PuS (Fm-3m): theory against experiment

Lattice constant a: expt.: 5.52 Å (NaCl type) | calculated: PBEsol 5.503 Å
Formation energy: expt.: -105 kcal/mol, or -2.2766 eV/atom (formation enthalpy, 298 K) | calculated: PBE -1.799 eV/atom
Bulk modulus: expt.: 119 GPa | calculated: MACE-MPA-0 (machine-learned potential) 80.4 GPa; PBEsol 88.94 GPa